Calculated properties

Calculations on the Au2O3(010)/YAlO3(100) interface, lattice match 2 with r²SCAN+rVV10 yield a work of separation of 2.37 J/m², a shortest distance across of 2.00 Å and an interface dipole of 0.377 eV. Calculations on the PaIr3(110)/RuAl(110) interface with r²SCAN+rVV10 yield a work of separation of 5.19 J/m², a shortest distance across of 2.51 Å and a contact potential of -0.28 eV. With r²SCAN+rVV10, we obtain for the Bi2O2Te(103)/RbPrSe2(10-11) interface a work of separation of 0.77 J/m² and a shortest distance across of 2.32 Å. With r²SCAN+rVV10, we obtain for R-3m Bi4Se3(0001) on Pmc21 AlGaN2(100) [wurtzite (11-20)] (remark: this method failed a lab check: work of separation) a work of separation of 0.55 J/m². With r²SCAN+rVV10, we obtain for P6/mmm YSi2(10-11) on Fm-3m Pd(110) a work of separation of 4.24 J/m², a shortest distance across of 2.25 Å and a contact potential of -0.74 eV. With r²SCAN+rVV10, we obtain for the Cr5B3(001)/InI(010) interface (remark: this method failed a lab check: work of separation) a work of separation of 1.78 J/m². Calculations on the In(101)/ScAl3(100) interface, lattice match 3 with r²SCAN+rVV10 yield a work of separation of 1.60 J/m², a shortest distance across of 2.90 Å and a contact potential of 0.151 eV. With r²SCAN+rVV10, we obtain for the In2Ge2O7(010)/Mg4Ta2O9(0001) interface a work of separation of 1.71 J/m², a shortest distance across of 1.90 Å and an interface dipole of 1.73 eV. With r²SCAN+rVV10, we obtain for the Ta2C(0001)/Tb(0001) interface a work of separation of 3.41 J/m², a shortest distance across of 3.01 Å and a contact potential of 1.69 eV. Calculations on the Ba3GeO(010)/Cu2ZnSnS4(001) interface with r²SCAN+rVV10 yield a work of separation of 1.84 J/m² and a shortest distance across of 2.07 Å. With r²SCAN+rVV10, we obtain for Fm-3m Ni(110) on I-42m Cu2CdGeTe4(110) (remark: this method failed a lab check: work of separation) a work of separation of 2.35 J/m². Calculations on F-43m ZnSe(111)B on P-3m1 La2O2S(0001), fit 3 with r²SCAN+rVV10 yield a work of separation of 1.00 J/m², a shortest distance across of 1.86 Å and an interface dipole of 0.593 eV. With r²SCAN+rVV10, we obtain for the Al(110)/AlP(110) interface (remark: this method failed a lab check: work of separation) a work of separation of 1.09 J/m². With r²SCAN+rVV10, we obtain for the As2S3(010)/Ge2Sb2Te5(0001) interface a work of separation of 0.28 J/m², a shortest distance across of 3.44 Å and an interface dipole of 0.13 eV. Calculations on the SnO2(100)/SnTe(100) interface with r²SCAN+rVV10 yield a work of separation of 0.553 J/m², a shortest distance across of 2.23 Å and an interface dipole of 1.35 eV. With r²SCAN+rVV10, we obtain for Cmc21 Ag5SbS4(010) on Fm-3m PbSe(111) a work of separation of 0.32 J/m², a shortest distance across of 3.06 Å and an interface dipole of 0.66 eV.